Crystal	Symmetry	Method	DOS(EF) [per eV per atom]
BaMg₄Zn₄	P4₂/nmc, #137	r²SCAN	0.48
LaNbIr₂Al	I4̄m2, #119	r²SCAN	1.23
Ca₂Cu₆P₅	I4/mmm, #139	r²SCAN	0.17
Sr₂CaPt₂	Immm, #71	r²SCAN	0.37
Ti₂V₄Fe₃C₃	C2/c, #15	r²SCAN	0.56
ordered Ca₄Sb₂.₅As₀.₅	I4̄, #82	r²SCAN+rVV10	0.67
RhPt₉Sn₂	P4/mmm, #123	r²SCAN	0.90
AuGe13Si17P	P1	r²SCAN	0.11
Ba₂EuReO₆	Fm3̄m, #225	r²SCAN	0.46
Fe₅SiC	Cmc2₁, #36	r²SCAN	0.48
Ba₃Pd₂Au₃	Cmcm, #63	r²SCAN	0.31
La3Ni4Cu2	C2/m	r²SCAN	0.64
Mn₂Rh₃Ir₃	Pmmm, #47	r²SCAN	0.94
VNi₂Rh	Pmmn, #59	r²SCAN	0.55
Hf₂CuZn	Fm3̄m, #225	r²SCAN	0.78
Y₂Au₅Al₈Si₂	Cmmm, #65	r²SCAN	0.34